First-principles data

## stannic sulfide (SnS2) (space group I-42d)
HSE results
cell volume (Z = 4): 356.6 Å³

## GdGa3O6 (gadolinium gallium oxide) (space group Cm)
GGA-PBEsol results
cell volume: 242.1 Å³
number of formula units Z: 2

## NaYbS2 (sodium ytterbium sulfide) (space group R-3m)
r2SCAN+rVV10 results
cell volume (hexagonal axes): 259.2 Å³
number of formula units Z: 3

## NbCoGa intermetallic (space group P-62m)
GGA-PBEsol results
cell volume (Z = 3): 123.9 Å³

## SnGeSe2 (space group R-3m)
CHGNet 0.3.0 (machine-learned potential) results
cell volume (hexagonal axes): 301.6 Å³
number of formula units Z: 3

## NaCsGe2F6 (space group Pm)
HSE results
cell volume: 247.4 Å³
number of atoms in the cell: 10

## Ca2La4CoGe5 (calcium lanthanum cobalt germanide) (space group P2_1/m)
r²SCAN results
cell volume: 625.4 Å³
number of atoms in the cell: 24
volume per atom: 26.06 Å³

## chalcopyrite lithium gallium ditelluride
HSE06+D3 results
cell volume (16 atoms): 446.2 Å³

## NiPtSi4 (space group P4/mmm)
SCAN results
cell volume (6 atoms): 86.00 Å³

## AgNaH2S2 (space group Pccm)
PET-OMat-S (machine-learned potential) results
cell volume: 248.0 Å³
number of atoms in the cell: 12

## ZrTiPt intermetallic (space group P4/nmm)
HSE results
cell volume (Z = 2): 107.2 Å³
volume per atom: 17.86 Å³

## Mo2Pd10Cu3Ag intermetallic (space group Amm2)
MACE-MPA-0 (machine-learned potential) results
cell volume (32 atoms): 476.1 Å³
volume per atom: 14.88 Å³

## CdZn4S5 (cadmium zinc sulfide) (space group Imm2)
r²SCAN results
cell volume: 412.1 Å³
number of formula units Z: 2

## TiCu2 (space group P6/mmm)
rMS-RPBEl results
cell volume: 39.42 Å³
number of formula units Z: 1

## Co5Ni6Ir (space group Immm)
r²SCAN results
cell volume (24 atoms): 264.7 Å³

## Li2HfI6 (lithium hafnium iodide) (space group R-3)
r2SCAN+D4 results
cell volume (hexagonal axes): 938.2 Å³
number of atoms in the cell: 27

## cubic cobalt diselenide
GGA-PBEsol results
cell volume: 188.2 Å³
number of atoms in the cell: 12

## C6H2Br4 (space group P2_1/c)
r2SCAN+D3(BJ) results
cell volume: 434.4 Å³
number of atoms in the cell: 24

## InAlO3 (indium aluminum oxide) (space group R3c)
SevenNet-0 (machine-learned potential) results
cell volume (hexagonal axes, 30 atoms): 316.8 Å³

## EuGa2Se4 (europium gallium selenide) (space group Fddd)
rVV10 results
cell volume: 6035 Å³
number of formula units Z: 32

## zinc-blende ZnS
PBE+D3(BJ) results
cell volume (Z = 4): 155.4 Å³

## SnZnHg2S4 (tin zinc mercury sulfide) (space group P-42m)
PET-OMat-S (machine-learned potential) results
cell volume (Z = 1): 214.0 Å³

## Rb3InH6 (rubidium indium hydride) (space group Fm-3m)
PET-OMat-S (machine-learned potential) results
cell volume (40 atoms): 802.2 Å³

## Cs2RbP7 (cesium rubidium phosphide) (space group Cm)
r2SCAN+rVV10 results
cell volume (Z = 2): 665.0 Å³

## LaGaAl (space group P6/mmm)
r²SCAN results
cell volume: 148.4 Å³
number of formula units Z: 2

## Cs3I3O8 (space group Cm)
r2SCAN+rVV10 results
cell volume (Z = 2): 582.7 Å³

## Na3V6N11 (sodium vanadium nitride) (space group P4bm)
GGA-PBEsol results
cell volume: 552.2 Å³
number of formula units Z: 2
volume per atom: 13.81 Å³

## MnCr2O8 (space group P-3)
rVV10 results
cell volume: 147.0 Å³
number of atoms in the cell: 11

## AuHgS (gold mercury sulfide) (space group C2/m)
GGA-PBEsol results
cell volume (12 atoms): 286.4 Å³

## Ba2BiInSe5 (barium bismuth indium selenide) (space group Cmc2_1)
HSE results
cell volume: 1114 Å³
number of atoms in the cell: 36
volume per atom: 30.95 Å³

## dipotassium hexabromoniobate (K2NbBr6) (space group I4/mmm)
r2SCAN+rVV10 results
cell volume (Z = 2): 562.1 Å³
volume per atom: 31.23 Å³

## MgSn3 intermetallic (space group Pm-3m)
GGA-PBEsol results
cell volume: 99.58 Å³
number of atoms in the cell: 4